crystal & symmetry & theory & remark & result \\
\hline
tetragonal RuSe$_2$ & P4$_2$/mnm & LDA & - & cell volume V (6 atoms) 116.9 Å³; volume per atom 19.49 Å³ \\
rhombohedral BiInSb$_2$Te$_6$ & R3m & LDA & - & unit-cell volume (hexagonal axes, 30 atoms) 926.5 Å³; volume per atom 30.88 Å³ \\
bcc In & - & PBEsol & - & cell volume (2 atoms) 51.62 Å³ \\
tetragonal HfNi$_2$Si$_2$ & I4/mmm & MACE-MPA-0 (machine-learned potential) & - & unit cell volume (10 atoms) 136.4 Å³ \\
beta-cristobalite SiO$_2$ & I$\bar{4}$2d & BKS (force field) & doubtful & unit cell volume 203.1 Å³; number of atoms in the cell 12 \\
tetragonal PbSn$_2$Mg$_2$Te$_5$ & I4mm & LDA & - & volume of the conventional unit cell 588.0 Å³; number of formula units Z 2 \\
tetragonal Y$_5$Ni$_2$In & I4/mcm & r2SCAN & - & volume of the conventional unit cell 796.2 Å³; number of formula units Z 4 \\
orthorhombic CsPSO$_2$ & Immm & PBEsol & - & unit cell volume 498.9 Å³; number of formula units Z 4 \\
hexagonal Pd$_5$AuIn$_3$ & P6$_3$/mcm & LDA & - & volume of the unit cell (18 atoms) 290.3 Å³; volume per atom 16.13 Å³ \\
La2Pt4Ge3P & Pm & r2SCAN & - & unit cell volume (10 atoms) 190.7 Å³ \\
V5Rh6Si & Immm & r2SCAN & - & volume of the unit cell 321.4 Å³; number of formula units Z 2 \\
hexagonal TbPtP & P$\bar{6}$m2 & r2SCAN & - & unit-cell volume (3 atoms) 57.39 Å³; volume per atom 19.13 Å³ \\
monoclinic CoCrP$_2$ & P2$_1$/m & r2SCAN & - & volume of the conventional unit cell (Z = 2) 93.04 Å³; volume per atom 11.63 Å³ \\
CaNi2Cu3 & P6/mmm & r2SCAN & - & unit-cell volume 84.18 Å³; number of atoms in the cell 6 \\
tetragonal LaAlO$_3$ & I4/mcm & PBEsol & - & volume of the conventional unit cell 215.6 Å³; number of atoms in the cell 20 \\
cubic TiRuTe & F$\bar{4}$3m & PET-OMat-S (machine-learned potential) & - & unit cell volume (12 atoms) 230.6 Å³ \\
hexagonal GeSiO$_4$ & P6$_3$mc & PBEsol & - & unit cell volume 227.1 Å³; number of atoms in the cell 12 \\
orthorhombic Sr$_2$NiO$_3$ & Immm & r2SCAN+U & - & conventional cell volume 169.2 Å³; number of atoms in the cell 12; volume per atom 14.10 Å³ \\
MnFe2Ni3 & Pmmm & PBEsol & - & volume of the unit cell 64.08 Å³; number of atoms in the cell 6; volume per atom 10.68 Å³ \\
Ca3Ni7Si2 & R-3m & r2SCAN & - & unit cell volume (hexagonal axes) 525.2 Å³; number of atoms in the cell 36 \\
SnS2 & Fd-3m & r2SCAN & - & volume of the unit cell 1136 Å³; number of formula units Z 16 \\
tetragonal Ni$_3$Pd$_3$Sb$_2$ & I$\bar{4}$m2 & MACE-MPA-0 (machine-learned potential) & - & volume of the conventional unit cell 237.7 Å³; number of atoms in the cell 16 \\
rhombohedral CaAl$_2$As$_2$ & R$\bar{3}$m & LDA & - & unit cell volume (hexagonal axes) 334.1 Å³; number of atoms in the cell 15; volume per atom 22.27 Å³ \\
tetragonal Ag$_2$HgGeSe$_4$ & I$\bar{4}$2m & r2SCAN & - & conventional cell volume (16 atoms) 367.1 Å³ \\